{"compound": "Al2CaSiN4", "space_group": "I-42m", "method": "r2SCAN", "G-modulus [GPa]": 85, "tensile modulus [GPa]": 217}
{"compound": "VGa2Mn3O8", "space_group": "C2/m", "method": "PBE+U", "E_form [eV atom⁻¹]": -2.18}
{"compound": "BeZn3Te4", "space_group": "P-43m", "system": "for T = 600 K", "method": "r²SCAN+rVV10", "cubic-to-harmonic force ratio in percent at classical thermal displacements": 28, "4ph percentage of the scattering rate of heat-carrying modes": 26, "coherences' conductivity κC as a percentage of total lattice thermal conductivity": 2}
{"compound": "Zn2PtCo", "space_group": "P4/mmm", "method": "r2SCAN", "DOS(EF) (with SOC) [per eV per atom]": 0.29, "cohesion energy calculated with SO coupling [eV atom⁻¹]": 3.47}
{"compound": "BaN6", "space_group": "P21/m", "method": "HSEsol", "E_form [eV atom⁻¹]": -0.19, "observed": "formation enthalpy = -22.2 kJ/mol (298 K)"}
{"compound": "Cu3N", "space_group": "Pm-3m", "system": "holes", "method": "HSE06 + SOC", "Seebeck coefficient S at T = 600 K and doping concentration 1e+18 cm⁻³ [μV K⁻¹]": 588, "Seebeck coefficient S at T = 600 K and doping concentration 1e+19 cm⁻³ [μV K⁻¹]": 401, "Seebeck coefficient S at T = 600 K and doping concentration 1e+20 cm⁻³ [μV K⁻¹]": 243, "Seebeck coefficient S at T = 600 K and doping concentration 1e+21 cm⁻³ [μV K⁻¹]": 106}
{"compound": "Tl3La4", "space_group": "R-3", "method": "r2SCAN", "DOS within ~0.4 eV of EF [states/eV per atom]": 1.016, "G_VRH [GPa]": 8.98, "VRH Young's modulus [GPa]": 24.97, "elastic stiffness coefficient c11 [GPa]": 65.23, "elastic stiffness coefficient c12 [GPa]": 37.24, "elastic stiffness coefficient c13 [GPa]": 28.85}
{"compound": "RuPd2Te2", "space_group": "Ibam", "method": "HSE06", "calculated band-gap energy [eV]": 0.00}
{"compound": "W3CuY4Ra8O24", "space_group": "I4/mmm", "method": "r²SCAN+U+rVV10", "E_form [eV atom⁻¹]": -3.05}
{"compound": "T2-Al2MgC2", "system": "for T = 600 K", "method": "r2SCAN", "lattice thermal conductivity κL of an individual 100 nm crystallite along the a axis [W/mK]": 8.3, "single-grain lattice thermal conductivity κl (b axis, 100 nm grain) [W/mK]": 8.3, "c-axis κph within one 100 nm crystallite [W/mK]": 5.9}
{"compound": "WS2", "space_group": "P-6m2", "system": "Cl on the S site (Cl_S), 2h (1/3, 2/3, z) site with z = 0.08", "method": "r²SCAN+rVV10 with HSE06 band edges", "number of unpaired electrons per defect of charge +1": 0.00, "number of unpaired electrons per defect of charge 0": 1}
{"compound": "VO", "space_group": "Pmmn", "system": "gap: HSE06, wavelength: 589, thickness: 500", "method": "r²SCAN+U with independent particles and HSE06's gap, where absorption reaches 1 per μm", "remark": "by direct transitions alone, 0.63 eV above the indirect gap", "E(α = 1 μm⁻¹) [eV]": 3.78}
{"compound": "LaNaSeS", "space_group": "R3m", "method": "r²SCAN+rVV10", "calculated Eg^dir [eV]": 3.12}
{"compound": "BaAuO2", "space_group": "P63/mmc", "method": "MACE-MPA-0 (machine-learned potential)", "G_VRH [GPa]": 12.77, "VRH Young's modulus [GPa]": 34.71, "elastic stiffness coefficient c11 [GPa]": 56.84, "elastic stiffness coefficient c12 [GPa]": 24.50, "elastic stiffness coefficient c13 [GPa]": 31.52, "elastic stiffness coefficient c33 [GPa]": 96.31}
{"compound": "ordered GeSe0.25S0.75", "space_group": "P-1", "method": "r²SCAN+rVV10", "G-modulus [GPa]": 22.4, "tensile modulus [GPa]": 53.8, "ν": 0.20, "ρ [g cm⁻³]": 4.44, "hydrostatic bulk modulus [GPa]": 25.8, "universal anisotropy index A^U": 1.6}
{"compound": "Pt(100) contact to GeSe monolayer", "method": "r²SCAN+rVV10", "remark": "the sheet didn't stay whole", "unrelaxed interfacial cleavage energy [J m⁻²]": 2.69, "contact work function [eV]": 5.83, "vacuum level (VL) shift due to the added sheet [eV]": -1.58}